Q: What does HSE06 give for Tl2MgH4 (I4/mmm) (remark: without LO-TO splitting)?
A: The top optical phonon is 1205 cm⁻¹.

Q: What does r2SCAN give for tetragonal Mg2Co5GaSi2 (P4/mbm, no. 127)?
A: The field gradient Vzz (Mg) is 0.95 ×10²¹ V/m², the field gradient's asymmetry (Mg) is 0.52, the quadrupole coupling size (Mg) is 4.59 MHz, the highest NQR line (Mg) is 1.31 MHz, the field gradient Vzz (Ga) is 1.59 ×10²¹ V/m² and the field gradient's asymmetry (Ga) is 0.00.

Q: What does HSE06 give for the 1s core orbital of oxygen in anticotunnite lithium oxide?
A: The binding energy from the valence band top is 526.56 eV.

Q: What does r2SCAN give for tetragonal Pd2Pt3Ag (P4/mmm, no. 123)?
A: The states at Fermi level with spin-orbit coupling is 1.39 per eV per atom.

Task: estimate the r2SCAN result for cubic PuNi4Cd (F-43m, no. 216).
Answer: states at the Fermi level 0.89 per eV per atom

Task: estimate the HSE06 result for orthorhombic InAl4P3As2 (Imm2, no. 44).
Answer: longest distance from Al to its first shell of neighbours 2.463 Å

Task: estimate the r²SCAN+rVV10 result for AcIBrF (R3m).
Answer: energy above hull 10 meV/atom, cohesive energy 4.88 eV/atom, density 6.03 g/cm³ and formation energy with spin-orbit coupling -2.953 eV/atom

Task: estimate the r²SCAN+rVV10 result for orthorhombic Cu2CdSnTe2S2 (Fmm2, no. 42) (T/K = 300).
Answer: lattice thermal conductivity within one 100 nm grain (a) 2.5 W/(m K), lattice thermal conductivity within one 100 nm grain (b) 2.1 W/(m K) and lattice thermal conductivity within one 100 nm grain (c) 1.2 W/(m K)

Experiment gives unstrained Bi2Se3 (R-3m) a hole mass of 0.12 m_e.
Q: What does r2SCAN give for orthorhombic Bi2Se3 (Pnma) (+0.75% shear strain between [010] and [001])?
A: The hole mass (harmonic mean over directions) is 0.561 m_e, the energy relative to the unstrained cell is 0.111 meV/atom and the shear stress is 0.162 GPa.

Q: What does r2SCAN give for tetragonal Cu2InAlSe4 (I-42m, no. 121) (remark: signs depend on the cell's orientation)?
A: The piezoelectric stress coefficient (e14) is -0.13 C/m² and the piezoelectric stress coefficient (e36) is -0.04 C/m².

Task: estimate the r2SCAN result for a D019 Fe3Ge(0001) slab (top layer Fe3Ge, then Fe3Ge).
Answer: moment within spheres of topmost atoms (Fe) 2.89 μB

Q: What does r2SCAN give for monoclinic YCuMgSe3 (P21/m, no. 11)?
A: The isochoric specific heat at 298 K is 0.345 J/(g K).

Task: estimate the HSE06 result for CoPt2Ni8 (C2/m) (+0.5% biaxial strain in the (010) plane).
Answer: density of states within about 0.4 eV of the Fermi level 0.346 states/eV per atom, spin polarisation near the Fermi level -35.95 % and largest spin moment on one atom 2.181 μB

Q: What does r²SCAN+U give for mottramite (lead copper vanadate hydroxide)?
A: The field gradient Vzz (V) is 0.59 ×10²¹ V/m², the field gradient's asymmetry (V) is 0.38, the quadrupole coupling size (V) is 0.739 MHz, the highest NQR line (V) is 0.156 MHz, the field gradient Vzz (H) is 3.29 ×10²¹ V/m² and the field gradient's asymmetry (H) is 0.01.

Task: estimate the r2SCAN result for orthorhombic Ca2Co3Ir2B4 (Fmmm, no. 69).
Answer: colour CIELAB (L*) 77, colour CIELAB (a*) 1, colour CIELAB (b*) 7 and colour CIELAB (C*) 7

Task: estimate the r2SCAN result for cubic Pd3BBi (Pm-3m, no. 221).
Answer: states at Fermi level with spin-orbit coupling 0.50 per eV per atom